First-principles data

Within r2SCAN, Hg$_6$S$_4$SeTe [P3m1, trigonal] is found to have a unit cell volume of 338.8 Å³, a number of formula units Z of 1 and a volume per atom of 28.24 Å³.

Ta$_3$WC$_4$ [Pm-3m, cubic] was studied in PBEsol, where its unit cell volume (Z = 1) equals 86.01 Å³.

Within r²SCAN+U, R-phase BiFeO$_3$ is found to have a unit cell volume (hexagonal axes) of 375.6 Å³ and a number of formula units Z of 6.

Within MACE-MPA-0 (machine-learned potential), Ir$_2$InGa [P4/mmm, tetragonal] is found to have a unit cell volume of 62.54 Å³, a number of formula units Z of 1 and a volume per atom of 15.64 Å³.

Te2S [C2] was studied in r²SCAN+rVV10, where its unit cell volume (Z = 4) equals 366.5 Å³.

CdO [F-43m, cubic] was studied in PBE, where its unit cell volume equals 137.6 Å³, its number of formula units Z equals 4 and its volume per atom equals 17.19 Å³.

Cu$_2$PbCl$_6$ [R3, rhombohedral] was studied in HSE06+D3(BJ), where its unit cell volume (hexagonal axes) equals 629.0 Å³ and its number of atoms in the cell equals 27.

Li$_3$Ba$_2$NbN$_4$ [C2/c, monoclinic] was studied in r²SCANh, where its unit cell volume equals 613.2 Å³ and its number of formula units Z equals 4.

CrNbN2 [P4/mmm] was studied in r2SCAN, where its unit cell volume equals 41.07 Å³, its number of formula units Z equals 1 and its volume per atom equals 10.27 Å³.

monoclinic Cu$_2$GeS$_3$ [Cc, monoclinic] was studied in PET-OMat-S (machine-learned potential), where its unit cell volume (Z = 4) equals 450.6 Å³.

perovskite LaZrO$_2$N was studied in r2SCAN, where its unit cell volume equals 281.6 Å³ and its number of atoms in the cell equals 20.

SrCuGe [P6$_3$/mmc, hexagonal] was studied in HSE06, where its unit cell volume equals 143.1 Å³, its number of formula units Z equals 2 and its volume per atom equals 23.85 Å³.

Li2InBiCl6 [R-3] was studied in PBEsol, where its unit cell volume (hexagonal axes, 30 atoms) equals 834.8 Å³ and its volume per atom equals 27.83 Å³.

Sn$_3$SiGe$_4$ [P3m1, trigonal] was studied in PBEsol, where its unit cell volume equals 212.8 Å³ and its number of formula units Z equals 1.

La$_2$CoNi [P2$_1$/m, monoclinic] was studied in r2SCAN, where its unit cell volume (Z = 2) equals 190.0 Å³.

Al$_3$As$_2$Sb [Imm2, orthorhombic] was studied in PBEsol, where its unit cell volume (12 atoms) equals 298.0 Å³.

Within Hartree-Fock, SrMg2Sb2 [I4/mmm] is found to have a unit cell volume (Z = 2) of 324.7 Å³ and a volume per atom of 32.47 Å³.

LuYCo$_4$ [P-3m1, trigonal] was studied in r2SCAN, where its unit cell volume (Z = 2) equals 182.5 Å³ and its volume per atom equals 15.21 Å³.

Within PET-OMat-S (machine-learned potential), TiGaN$_2$ [R3m, rhombohedral] is found to have a unit cell volume (hexagonal axes) of 289.9 Å³ and a number of atoms in the cell of 24.

Within PBE0, KPbF$_3$ [Cmc2$_1$, orthorhombic] is found to have a unit cell volume (20 atoms) of 390.4 Å³.

Within SevenNet-0 (machine-learned potential), GaIn$_5$N$_6$ [P3m1, trigonal] is found to have a unit cell volume of 184.3 Å³ and a number of formula units Z of 1.

Ag$_2$CuSbSe$_4$ [Pmm2, orthorhombic] was studied in PET-OMAD-S (machine-learned potential), where its unit cell volume (Z = 1) equals 200.7 Å³.

YCd$_4$SbO$_4$ [P4/mmm, tetragonal] was studied in PBE, where its unit cell volume equals 184.7 Å³ and its number of formula units Z equals 1.

NbVW [P3m1, trigonal] was studied in LAK, where its unit cell volume equals 49.22 Å³ and its number of atoms in the cell equals 3.